Computed values

* orthorhombic scandium yttrium aluminum nitride (Sc$_3$YAl$_2$N$_6$) (Pmm2): MACE-MPA-0 (machine-learned potential) unit cell volume 133.2 Å³, number of formula units Z 1
* Nb3Rh (Pm-3n): r2SCAN unit cell volume 136.3 Å³, number of formula units Z 2
* AgCuScF6 (C2/c): r2SCAN volume of the unit cell (36 atoms) 517.0 Å³, volume per atom 14.36 Å³
* tetragonal tin cadmium fluoride (SnCd$_2$F$_6$) (I4/mmm): PBE unit cell volume (Z = 2) 263.7 Å³
* rhombohedral In$_4$Se$_3$S (R3m): PBE+D3(BJ) unit cell volume (hexagonal axes) 684.9 Å³, number of atoms in the cell 24
* cubic VPtAl intermetallic (F$\bar{4}$3m): PET-OMat-S (machine-learned potential) volume of the conventional unit cell (Z = 4) 203.3 Å³
* triclinic Sr$_{13}$YCu$_{27}$PdO$_{28}$ (P1): B3LYP volume of the conventional unit cell 1098 Å³, number of formula units Z 1
* RhAuSn2 (P-3m1): r2SCAN volume of the unit cell 82.60 Å³, number of atoms in the cell 4
* monoclinic Mg$_3$Sc$_2$Co$_2$ intermetallic (C2/m): vdW-DF2 unit cell volume (14 atoms) 265.7 Å³
* trigonal manganese copper zinc phosphide (MnCuZnP$_2$) (P3m1): r²SCAN+rVV10 volume of the conventional unit cell 76.40 Å³, number of atoms in the cell 5
* tetragonal calcium platinum zinc germanide (CaPtZnGe$_2$) (I$\bar{4}$m2): r2SCAN unit cell volume 185.7 Å³, number of formula units Z 2
* Pb4SSeTe2 (Pmm2): GFN1-xTB (tight binding) unit cell volume 218.3 Å³, number of formula units Z 1
* Ta2AgAl (Pmmm): PBE unit-cell volume 69.15 Å³, number of atoms in the cell 4
* alpha-gallium oxide: PBE unit-cell volume (hexagonal axes) 303.2 Å³, number of formula units Z 6
* triclinic MoGa$_6$Al$_7$Sb$_6$As$_7$O (P1): r²SCANh unit cell volume (Z = 1) 692.7 Å³
* tetragonal CoCuAl$_4$ intermetallic (I422): MACE-MPA-0 (machine-learned potential) volume of the conventional unit cell (12 atoms) 170.5 Å³
* triclinic Cs$_4$LiInSn$_3$ intermetallic (P$\bar{1}$): r2SCAN cell volume (Z = 2) 802.1 Å³, volume per atom 44.56 Å³
* orthorhombic TaW$_6$ intermetallic (Fmmm): GFN1-xTB (tight binding) volume of the conventional unit cell 476.4 Å³, number of atoms in the cell 28
* BiAsO3 (P21/m): r²SCAN+rVV10 cell volume V 161.1 Å³, number of formula units Z 2
* orthorhombic cesium silver uranium sulfide (CsAgUS$_3$) (Cmcm): r²SCAN+rVV10 unit-cell volume (Z = 4) 653.5 Å³
* AsF (P21): r²SCAN+rVV10 unit cell volume (Z = 4) 160.9 Å³
* rhombohedral Ca$_3$YNi$_8$ intermetallic (R3m): r2SCAN conventional cell volume (hexagonal axes) 539.6 Å³, number of atoms in the cell 36
* orthorhombic sodium yttrium oxide (Na$_5$YO$_4$) (Pbca): HSE06 unit cell volume 1266 Å³, number of atoms in the cell 80
* double perovskite Ba2MgWO6 (Fm-3m): PET-MAD-S 1.6 (machine-learned potential) unit-cell volume 532.8 Å³, number of formula units Z 4, volume per atom 13.32 Å³
* stibiocolumbite (NbSbO$_4$): LDA volume of the unit cell 311.5 Å³, number of formula units Z 4, volume per atom 12.98 Å³
* monoclinic AgGaSeTe (Cm): LDA unit cell volume 175.3 Å³, number of formula units Z 2
* cubic B$_4$AsN$_3$ (P$\bar{4}$3m): PBEsol+D3(BJ) cell volume V 60.45 Å³, number of formula units Z 1
* C40 niobium disilicide (P6$_2$22): PET-OMAD-S (machine-learned potential) unit cell volume (Z = 3) 129.6 Å³, volume per atom 14.40 Å³
* trigonal SiGe$_3$ (P3m1): GFN1-xTB (tight binding) conventional cell volume 189.1 Å³, number of atoms in the cell 8, volume per atom 23.63 Å³
* hexagonal Mn$_6$PbCSn$_3$ (P6$_3$/mmc): PBE cell volume 354.0 Å³, number of atoms in the cell 22
* tetragonal lanthanum indium oxide (La$_4$In$_2$O) (I4/mmm): BLYP volume of the conventional unit cell (Z = 2) 445.5 Å³
* HfTiZr2O8 (P-42m): optB88-vdW volume of the conventional unit cell 131.6 Å³, number of atoms in the cell 12